DFT results

Within LDA, Xe (space group Fm-3m) is found to have a cell volume V of 198.7 Å³ and a number of atoms in the cell of 4. Within PET-OMat-S (machine-learned potential), W₃Nb (space group Pm-3m) is found to have a cell volume V of 68.37 Å³ and a number of atoms in the cell of 4. Within r2SCAN, AgCsF₃ (space group I4/mcm) is found to have a cell volume V of 357.2 Å³ and a number of atoms in the cell of 20. AlIn₅N₄Sb₂ (space group P3m1) was studied in LDA, where its cell volume V equals 222.9 Å³, its number of formula units Z equals 1 and its volume per atom equals 18.58 Å³. Within r2SCAN, Al₄Y₅Li₅Si₂P₄N₂₀ (space group I-4) is found to have a cell volume V (Z = 2) of 862.4 Å³ and a volume per atom of 10.78 Å³. Within SevenNet-l3i5+D3(BJ) (machine-learned potential), ScB2AlN4 (space group P-42m) is found to have a cell volume V of 70.52 Å³ and a number of formula units Z of 1. Within MS0, SnCoIrMn (space group F-43m) is found to have a cell volume V of 230.1 Å³ and a number of atoms in the cell of 16. Within PET-OMat-S (machine-learned potential), Sr2Zn3O5 (space group Immm) is found to have a cell volume V of 268.7 Å³ and a number of formula units Z of 2.